Computed values

Q: What does vdW-DF2 give for wurtzite InAs [P63mc, no. 186] (uniaxial [0001] strain of +1.6%, laterally clamped)?
A: The lowest q = 0 optical phonon frequency ν_opt (minus sign if imaginary) is 40.17 1/cm.

Task: estimate the PET-OMat-S (machine-learned potential) result for Sc2GeS [R-3m].
Answer: lowest q = 0 optical phonon frequency ν_opt (minus sign if imaginary) 175.6 1/cm

Q: What does SevenNet-l3i5 (machine-learned potential) give for CaCo5 [P6/mmm]?
A: The lowest q = 0 optical phonon frequency ν_opt (minus sign if imaginary) is 91.69 1/cm.

Task: estimate the SevenNet-0 (machine-learned potential) result for Sn3Ge4C [P3m1, no. 156] (1.5 GPa) (remark: doubtful: it relaxed to a cell whose proportions differ from the given one's by over 8%).
Answer: lowest q = 0 optical phonon frequency ν_opt (minus sign if imaginary) 11.01 1/cm

Task: estimate the DFT (r2SCAN) result for alpha-VBiPbO5 (uniaxially strained by -1% along [001]).
Answer: lowest q = 0 optical phonon frequency ν_opt (minus sign if imaginary) 47.77 1/cm, mean electronic dielectric constant ε∞ 4.842 and n_avg (long-wavelength limit, mean over directions) 2.200

Q: What does PET-OMat-S (machine-learned potential) give for In4BAs3Sb2 [R3m, no. 160]?
A: The lowest q = 0 optical phonon frequency ν_opt (minus sign if imaginary) is 25.64 1/cm.

Q: What does DFT (PBEsol) give for Ba2GaO3Cl [P4/nmm] (on the lattice of Ba2ScO3Cl)?
A: The lowest q = 0 optical phonon frequency ν_opt (minus sign if imaginary) is -44.89 1/cm, the mean electronic dielectric constant ε∞ is 4.435, the n_avg (long-wavelength limit, mean over directions) is 2.106 and the double refraction (ne − no) is -0.106.

Q: What does vdW-DF2 give for NaHSe [I4mm, no. 107]?
A: The lowest q = 0 optical phonon frequency ν_opt (minus sign if imaginary) is 90.03 1/cm.

Q: What does DFT (PBEsol) give for MgZn4O5 [I4/mmm]?
A: The lowest q = 0 optical phonon frequency ν_opt (minus sign if imaginary) is 91.43 1/cm, the average lattice thermal conductivity at room temperature is 10.04 W m⁻¹ K⁻¹, the κL (⊥ c, 300 K) is 10.59 W m⁻¹ K⁻¹ and the directionally averaged lattice thermal conductivity at room temperature without isotope scattering is 10.15 W m⁻¹ K⁻¹.

Task: estimate the MACE-MPA-0 (machine-learned potential) result for VGa2 intermetallic [Fddd, no. 70].
Answer: lowest q = 0 optical phonon frequency ν_opt (minus sign if imaginary) 54.81 1/cm

Task: estimate the r2SCAN+D3(BJ) result for VTiS2Se2 [P-3m1, no. 164].
Answer: lowest q = 0 optical phonon frequency ν_opt (minus sign if imaginary) 36.11 1/cm

Task: estimate the WC result for the strontium palladium oxide Sr2PdO4 [Cmmm, no. 65].
Answer: lowest q = 0 optical phonon frequency ν_opt (minus sign if imaginary) 92.57 1/cm

Q: What does rVV10 give for β-SeO2 [Pmc21, no. 26] (-1.6% biaxial strain parallel to (001))?
A: The lowest q = 0 optical phonon frequency ν_opt (minus sign if imaginary) is 36.13 1/cm.

Q: What does hybrid DFT (HSE06) give for NbRuRhGa intermetallic [F-43m, no. 216]?
A: The lowest q = 0 optical phonon frequency ν_opt (minus sign if imaginary) is 123.9 1/cm.

Q: What does DFT (r2SCAN) give for CdCaNH [P63mc, no. 186]?
A: The lowest q = 0 optical phonon frequency ν_opt (minus sign if imaginary) is 49.68 1/cm, the mean electronic dielectric constant ε∞ is 5.901 and the n_avg (long-wavelength limit, mean over directions) is 2.429.

Task: estimate the DFT (LDA) result for the tin oxide SnO [Pmn21, no. 31] (strained +3.6% in shear between [100] and [001]).
Answer: lowest q = 0 optical phonon frequency ν_opt (minus sign if imaginary) 99.76 1/cm

Task: estimate the DFT (PBEsol) result for Pb2Cd2S3Te [Pm] (+3% uniaxial strain along [010]).
Answer: lowest q = 0 optical phonon frequency ν_opt (minus sign if imaginary) 22.28 1/cm, mean electronic dielectric constant ε∞ 9.225 and n_avg (long-wavelength limit, mean over directions) 3.037

Q: What does DFT (PBEsol) give for NiCu2In4 [R-3m] (+3% biaxial strain in the (0001) plane, other dimensions held)?
A: The lowest q = 0 optical phonon frequency ν_opt (minus sign if imaginary) is 63.69 1/cm.

Q: What does DFT (r2SCAN) give for GaAg2BS4 [I-4, no. 82]?
A: The lowest q = 0 optical phonon frequency ν_opt (minus sign if imaginary) is 33.96 1/cm, the average lattice thermal conductivity at room temperature is 1.088 W m⁻¹ K⁻¹, the κL (⊥ c, 300 K) is 1.156 W m⁻¹ K⁻¹ and the directionally averaged lattice thermal conductivity at room temperature without isotope scattering is 1.095 W m⁻¹ K⁻¹.

Task: estimate the MACE-MPA-0 (machine-learned potential) result for NiAs-type SnIr (+1% biaxial strain parallel to (11-20)).
Answer: lowest q = 0 optical phonon frequency ν_opt (minus sign if imaginary) 92.59 1/cm

Task: estimate the BEEF-vdW result for ordered Zn0.25Hg0.75Te [R3m, no. 160].
Answer: lowest q = 0 optical phonon frequency ν_opt (minus sign if imaginary) 16.26 1/cm

Q: What does DFT (r2SCAN) give for OsIr7 [Fm-3m]?
A: The lowest q = 0 optical phonon frequency ν_opt (minus sign if imaginary) is 106.2 1/cm.

Task: estimate the DFT (r2SCAN) result for ScZr3 [P4/mmm] (on the lattice of YZr3).
Answer: lowest q = 0 optical phonon frequency ν_opt (minus sign if imaginary) 87.21 1/cm, phonon contribution to the basal-plane electrical resistivity at room temperature 79.32 μΩ cm, phonon-induced electrical resistivity in the c direction at room temperature 108.2 μΩ cm, λep 0.887 and electronic mean free path at room temperature 1.927 nm

Q: What does r2SCAN+D3(BJ) give for wurtz-stannite Ag2ZnSiS4?
A: The lowest q = 0 optical phonon frequency ν_opt (minus sign if imaginary) is 33.87 1/cm, the mean electronic dielectric constant ε∞ is 5.860 and the n_avg (long-wavelength limit, mean over directions) is 2.421.